First-principles data

| crystal | space group | theory | ε″ (interband, 0.5 eV) | ε″ (interband, 0.75 eV) | ε″ (interband, 1 eV) | ε″ (interband, 1.25 eV) | ε″ (interband, 1.5 eV) | ε″ (interband, 2 eV) |
|---|---|---|---|---|---|---|---|---|
| Sc2GaGe2 | P4/mbm | r²SCAN | 46 | 43 | 32 | 26 | 26 | 24 |